Computed values

Crystal  Space group  Theory  Energy relative to the Pmmm order [meV/atom]
Pb4SSeTe2  Pmm2, No. 25  r2SCAN  -32.46